First-principles data

| Formula | Functional | Remark | Result |
|---|---|---|---|
| SrZn2As2(10-11) deposited on AgAlS2(110) | r2SCAN+rVV10 | - | work per unit area to separate the interface into two free surfaces 0.604 J m⁻²; shortest interfacial contact distance 2.45 Å; interfacial dipole shift -1.24 eV |
| HgIn(11-20) deposited on ZnSnSb2(100) | r2SCAN+rVV10 | this method failed a lab check: work of separation | work per unit area to separate the interface into two free surfaces 0.85 J m⁻² |
| Ta-ended tungsten carbide-structured TaN(10−12) with a CoAl(110) overlayer | r2SCAN+rVV10 | - | reversible work per unit area to separate the interface into two free surfaces 3.75 J m⁻²; Wad (capped at 2γ_metal) 3.75 J m⁻²; Young–Dupré contact angle 66 deg; interfacial spacing d 2.03 Å |
| Y2O3(110) deposited on BeSe(110) | r2SCAN+rVV10 | - | work per unit area to separate the interface into two free surfaces 1.86 J m⁻²; shortest interfacial contact distance 1.54 Å; interfacial dipole shift -3.16 eV |
| LaInO3(100) deposited on AlInP2(112) [zincblende (110)] | r2SCAN+rVV10 | - | work per unit area to separate the interface into two free surfaces 1.57 J m⁻²; shortest interfacial contact distance 1.80 Å; interfacial dipole shift -1.16 eV |
| cubic SrZrO3(110) deposited on ZrOS(110) | r2SCAN+rVV10 | - | work per unit area to separate the interface into two free surfaces 1.97 J m⁻²; shortest interfacial contact distance 2.01 Å; interfacial dipole shift -1.04 eV |
| GaS(0001) deposited on SrMg2N2(0001) | r2SCAN+rVV10 | - | work per unit area to separate the interface into two free surfaces 0.521 J m⁻²; shortest interfacial contact distance 2.71 Å; interfacial dipole shift 0.575 eV |
| Fe(110) deposited on CoSi2(111) | r2SCAN+rVV10 | - | work per unit area to separate the interface into two free surfaces 3.91 J m⁻²; shortest interfacial contact distance 2.22 Å; contact potential difference -0.46 eV |